crystal & symmetry & case & functional & remark & result & measured \\
\hline
Ag$_{2}$MnGeS$_{4}$ & I$\bar{4}$ & T/K = 300 & r2SCAN meta-GGA & - & lattice thermal conductivity within one 100 nm grain (a) 0.61 W/(m K); lattice thermal conductivity within one 100 nm grain (b) 0.61 W/(m K); lattice thermal conductivity within one 100 nm grain (c) 0.52 W/(m K) & - \\
RbCdBiBr$_{6}$ & P312 & - & r2SCAN meta-GGA & - & elastic constant C33 10.28 GPa; elastic constant C44 5.71 GPa; Poisson's ratio (Hill average) 0.332; longitudinal speed of sound in a polycrystal 2.113 km/s; transverse speed of sound in a polycrystal 1.060 km/s; elastic Debye temperature 104.5 K & - \\
amorphous SiO$_{2}$/HfO$_{2}$ with a dipole layer of Mg oxide & - & - & r2SCAN meta-GGA & a learned potential made the glass & added thickness 1.50 Å; energy per cation from its crystalline oxide 0.069 eV & - \\
amorphous silicon yttrium tantalum oxynitride (Y/(Si+Y+Ta) = 0.1, Ta/(Si+Y+Ta) = 0.05, N/(N+O) = 0.21) & - & - & r2SCAN meta-GGA & a learned potential made the glass & computed gap with tail states 3.342 eV & - \\
Li$_{2}$Sn$_{5}$ (100) & P4/mbm & Sn-terminated, with Li beneath & r2SCAN meta-GGA & - & work function 4.0 eV & - \\
TaVWMo & F$\bar{4}$3m & - & r2SCAN meta-GGA & - & states at the Fermi level per eV per atom of its element (Ta 5d) 0.67; states at the Fermi level per eV per atom of its element (V 3d) 1.34; states at the Fermi level per eV per atom of its element (W 5d) 0.42; states at the Fermi level per eV per atom of its element (Mo 4d) 0.47 & - \\
BaRhBN & P4/nmm & - & r2SCAN meta-GGA & - & nearest neighbours (B–N) 1.38 Å; nearest neighbours (Rh–B) 2.30 Å; nearest neighbours (Ba–N) 2.78 Å & - \\
TaNbRu$_{2}$ & P4/mmm & - & DFT (PBEsol) & - & bulk modulus 256 GPa & - \\
Mg2Rh6N & Fm-3m & - & r2SCAN meta-GGA & - & permittivity at 633 nm (ε1) -14; permittivity at 633 nm (ε2) 13 & - \\
Li$_{2}$SrBe$_{4}$O$_{6}$ & P4/ncc & - & r2SCAN shifted to the HSE06 gap & - & refractive index at 589 nm (across c) 1.71; refractive index at 589 nm (along c) 1.70 & - \\
Pm-3m NdZn(110) on P6/mmm HfB2(10-11) & - & - & r2SCAN+rVV10 & - & work of separation 2.92 J/m²; shortest distance across 2.21 Å; contact potential -1.00 eV & - \\
UTcC$_{2}$ & Pnma & - & HSE06 hybrid DFT & - & density of states within about 0.4 eV of the Fermi level 0.659 states/eV per atom & - \\
CaO$_{2}$ & C2/c & (001) in-plane biaxial strain of -3% & DFT (PBEsol) & - & lowest optical phonon at the zone centre (negative if imaginary) 171.6 cm⁻¹; mean lattice thermal conductivity at 300 K 15.27 W/(m K); mean lattice thermal conductivity at 300 K with a single isotope of each element 15.48 W/(m K) & - \\
Ca$_{2}$RhPd$_{3}$Ge$_{4}$ & P$\bar{4}$m2 & - & r2SCAN meta-GGA & - & bulk modulus 107 GPa & - \\
BaIn$_{2}$GaSn & Imm2 & - & r2SCAN meta-GGA & - & states at the Fermi level per eV per atom of its element (Sn 5p) 0.17 & - \\
BiCuO$_{3}$ (001) & Pnma & terminated by Bi (out of Bi$_{2}$Cu$_{2}$), with 2 O, O, BiCu$_{2}$ (out of Bi$_{2}$Cu$_{2}$) and O beneath & r2SCAN meta-GGA & - & surface energy 0.9 J/m² & - \\
BaNi$_{2}$(PO$_{4}$)$_{2}$ & R$\bar{3}$ & - & r2SCAN+U & - & Neel temperature 11 K; mean field temperature 23 K; Curie Weiss temperature -22 K; magnon bandwidth 5.9 meV; fastest magnon speed 3.4 km/s; slowest magnon speed 0.14 km/s & Néel temperature 23.5 K (single crystal, elastic neutron scattering) \\
RhSi$_{3}$P$_{3}$ & P1 & - & r2SCAN meta-GGA & - & computed least direct gap slope with log volume -0.96 eV; hydrostatic bulk modulus 132 GPa & - \\
SrSc2TiO6 & P-3m1 & - & DFT (PBEsol) & without LO-TO splitting & highest zone-center phonon frequency 787 cm⁻¹ & - \\
FePd$_{6}$Sn & P4/mmm & - & r2SCAN meta-GGA & - & states at the Fermi level per eV per atom of its element (Fe 3d) 0.37; states at the Fermi level per eV per atom of its element (Pd 4d) 0.53; states at the Fermi level per eV per atom of its element (Sn 5s) 0.061; states at the Fermi level per eV per atom of its element (Sn 5p) 0.23 & - \\
alpha-ZrSi & Pnma & - & isotropic Eliashberg theory in r2SCAN & - & superconducting temperature by isotropic Eliashberg theory 0.0 K & - \\
C$_{7}$H$_{10}$CuF$_{6}$NS$_{2}$ & C2/c & - & r2SCAN+rVV10 & - & electron mass (along b) 4.8 m_e; electron mass (at 2° from a) 6.6 m_e & - \\
Mg$_{3}$In & Pmmm & - & r2SCAN meta-GGA & - & states at the Fermi level 0.35 per eV per atom & - \\
Fr2PuO4 & I4/mmm & - & r2SCAN meta-GGA & - & electron density of states mass 6.8 m_e; effective density of conduction states at 300 K 4.4e+20 per cm³; distance to the next conduction band of its spin 0.16 eV; hole mass 4.6 m_e; hole density of states mass 6.4 m_e; effective density of valence states at 300 K 4e+20 per cm³ & - \\
Sn2Se3 & R-3c & (10-11) surface, 8.7 Å film & DFT (PBEsol) & - & work function 5.1 eV & - \\
TiCu4Al & Cmmm & - & r2SCAN meta-GGA & - & states at the Fermi level per eV per atom of its element (Ti 3d) 1.07; states at the Fermi level per eV per atom of its element (Cu 3d) 0.077; states at the Fermi level per eV per atom of its element (Al 3p) 0.16 & - \\
Sr5ZnIn2 & Pbam & - & r2SCAN meta-GGA & metallic, and in good metals electrons carry most of the heat & bulk over shear modulus 1.35; longitudinal sound speed 3.30 km/s; transverse sound speed 2.02 km/s; mean sound speed 2.23 km/s; Debye temperature 200 K; minimum lattice thermal conductivity 0.37 W/(m K) & - \\
C$_{12}$H$_{22}$N$_{2}$O$_{2}$S$_{2}$ & P$\bar{1}$ & - & r2SCAN+rVV10 & - & bulk modulus 14 GPa & - \\
Sr3CaAu4 & Im-3m & - & r2SCAN meta-GGA & - & unscreened plasma energy of free electrons 5.87 eV; lowest plasmon 10.60 eV; plasmonic quality −ε1/ε2 at 633 nm 0.99; sunlight absorbed by an opaque piece 36 %; daylight through a 10 nm film 67 %; mean interband ε2 from 800 to 2500 nm 5.4 & - \\
Sc$_{6}$Rh$_{7}$Al$_{16}$ & Fm$\bar{3}$m & - & r2SCAN meta-GGA & - & mean Bader charge (Sc) 1.43 e; mean Bader charge (Rh) -4.37 e; mean Bader charge (Al) 1.38 e & - \\
amorphous Si0.6Hf0.4O2 on Ge & - & - & r2SCAN meta-GGA & a learned potential made the glass; this method failed its lab check & insulator density 4.301 g/cm³; insulator's optical permittivity 2.578 & - \\
C$_{14}$H$_{8}$CdN$_{4}$O$_{4}$ & P2$_{1}$/c & - & r2SCAN+rVV10 & - & bulk over shear modulus 2.70; longitudinal sound speed 4.99 km/s; transverse sound speed 2.48 km/s; mean sound speed 2.79 km/s; Debye temperature 384 K; minimum lattice thermal conductivity 1.2 W/(m K) & - \\